{"compound": "cubic TaC", "space_group": "F-43m, No. 216", "method": "WC", "unit cell volume (Z = 4) [Å³]": 110.5}
{"compound": "L12 NbRh3", "method": "DFT-LDA", "unit cell volume [Å³]": 56.20, "number of formula units Z": 1, "volume per atom [Å³]": 14.05}